DFT results

Sr2Zn3Sn (Fmmm); r²SCAN; imaginary part of the interband dielectric function at 0.5 eV: 58; imaginary part of the interband dielectric function at 0.75 eV: 47; imaginary part of the interband dielectric function at 1 eV: 31; imaginary part of the interband dielectric function at 1.25 eV: 29; imaginary part of the interband dielectric function at 1.5 eV: 24; imaginary part of the interband dielectric function at 2 eV: 11
Y$_{3}$Ga$_{11}$ (Immm, #71); r²SCAN; imaginary part of the interband dielectric function at 0.5 eV: 120; imaginary part of the interband dielectric function at 0.75 eV: 84; imaginary part of the interband dielectric function at 1 eV: 68; imaginary part of the interband dielectric function at 1.25 eV: 53; imaginary part of the interband dielectric function at 1.5 eV: 41; imaginary part of the interband dielectric function at 2 eV: 30
ScHf$_{6}$Zr (Amm2, #38); r²SCAN; imaginary part of the interband dielectric function at 0.5 eV: 28; imaginary part of the interband dielectric function at 0.75 eV: 38; imaginary part of the interband dielectric function at 1 eV: 45; imaginary part of the interband dielectric function at 1.25 eV: 30; imaginary part of the interband dielectric function at 1.5 eV: 25; imaginary part of the interband dielectric function at 2 eV: 23
MnRh$_{3}$Ga$_{4}$ (P4/mmm, #123); r²SCAN; imaginary part of the interband dielectric function at 0.5 eV: 46; imaginary part of the interband dielectric function at 0.75 eV: 36; imaginary part of the interband dielectric function at 1 eV: 40; imaginary part of the interband dielectric function at 1.25 eV: 26; imaginary part of the interband dielectric function at 1.5 eV: 22; imaginary part of the interband dielectric function at 2 eV: 16